First-principles data

LaY₂MgCo (P4/mmm) by r2SCAN => width of the energy range where the principal components of Re ε differ in sign 0.00 eV, avg. Im ε_inter for λ from 800 to 2500 nm 39
CsOH·2H₂O (Pca2₁), barium at the cesium position, at (0.15, 0.4, 0.39), Wyckoff 4a by r²SCAN with HSE06 band edges (remark: further charges may be stable) => zero-phonon line (ZPL) for hole capture at q = 0 5.20 eV, Franck–Condon relaxation energy on hole trapping by the 0 charge state 4.15 eV, average phonon energy ⟨ħω⟩ for hole trapping at a defect of charge 0 134 meV, crossing-point barrier for nonradiative multiphonon hole capture by the center in charge state 0 0.07 eV
ScGaSiO5 (Pnnm) by r2SCAN => calculated bandgap 4.5 eV
GaSbO₄ (Pnc2) by r2SCAN => formation enthalpy -1.8 eV atom⁻¹
ScZr₂TiBi₂ (I4mm) by r2SCAN => worst-axis ρ0λ 70.2 ×10⁻¹⁶ Ω m²
Ni3GeS (Pmc21) by PBEsol => bulk modulus B0 145 GPa
Cs₃RbAs₄H₄ (P1) by HSE06 => calculated bandgap 1.1 eV
Cs4H4Te2O10·10H2O (P-1) by r2SCAN => volume 11 Å^3/atom
Ni₂B (I4/mcm) by LDA => near-Fermi-level density of states (DOS, window half-width ≈ 0.4 eV) 0.639 states/eV per atom
TaVMo, (100) thin film, film thickness ~8 Å, plane indexed on the ordered lattice, Nb replacing the outermost V atoms by r2SCAN => near-Fermi-level density of states (DOS, window half-width ≈ 0.2 eV) 0.815 states/eV per atom
KGaO₂ (Pna2₁), fixed KAlO₂ cell by HISS => lowest q = 0 optical phonon frequency ν_opt (minus sign if imaginary) 60.89 1/cm
half-Heusler LiZnAs (F-43m) by r2SCAN (remark: without LO-TO splitting) => maximum zone-center phonon frequency (no LO-TO splitting) 333 1/cm
Na₂MgSiO₄ (Pna2₁) by r²SCAN+SOC => SOC-corrected r2SCAN band gap 4.58 eV
La₂Pd₄GaAl₃ (P4̄m2) by r2SCAN => volume-specific absorption cross-section σ_abs/V of a small sphere in H₂O (400–700 nm) 31 μm²/μm³, volume-specific absorption cross-section σ_abs/V of a small sphere in H₂O (700–1350 nm) 4.8 μm²/μm³
K₂SrBe₂F₈ (R3̄m) by PBEsol => formation enthalpy -3.3 eV atom⁻¹
Sr₅Zn₂Bi (I4/mcm) by r2SCAN => net μ_spin (SOC) 2.07 μB per formula unit
Rb₂NaCoH₆ (Fm3̄m) by HSE06 => calculated Eg^dir 3.87 eV, calculated E_gap with SO coupling 3.78 eV
CoSi2 on Si(001), with segregated F by r²SCAN with HSE06 band edges (remark: this method failed its lab check) => n-type SBH 0.70 eV, p-type SBH 0.41 eV
Sc₂Zr₃Sb₃ (P6₃/mcm) by r2SCAN => DOS at EF 0.81 per eV per atom
zinc-blende SiGe (F-43m), interstitial F next to interstitial H, an ordered alloy by HSE06 (remark: F_i can rearrange into a lower defect) => association energy for Fᵢ⁻ + Hᵢ⁺ → (Fᵢ-Hᵢ)⁰ (positive = bound) 1.21 eV
BiAlO3 (Pmc21), electrons by HSE06+SOC => Seebeck coefficient α for a doping density of 1e+18/cm³ at 600 K -528 μV K⁻¹, Seebeck coefficient α for a doping density of 1e+19/cm³ at 600 K -331 μV K⁻¹, Seebeck coefficient α for a doping density of 1e+20/cm³ at 600 K -150 μV K⁻¹, Seebeck coefficient α for a doping density of 1e+21/cm³ at 600 K -42 μV K⁻¹
SrCaRh₂In₄ (Amm2) by r2SCAN => stiffness coefficient c11 99.4 GPa, stiffness coefficient c12 76.9 GPa, stiffness coefficient c13 38.7 GPa, stiffness coefficient c22 95.8 GPa, stiffness coefficient c23 42.6 GPa, stiffness coefficient c33 77.1 GPa
CaPd₇Ge₂ (I4/mmm) by r2SCAN => modulus of rigidity (G) 40.0 GPa, elastic modulus (E) 109 GPa, ν 0.36, theoretical density 9.26 g/cc, bulk modulus −V(∂P/∂V) 132 GPa, universal elastic anisotropy index 0.52
La₅RuAg₄ (P4/mmm) by r2SCAN => avg. Bader charge (La) 1.27 e, avg. Bader charge (Ru) -1.52 e, avg. Bader charge (Ag) -1.21 e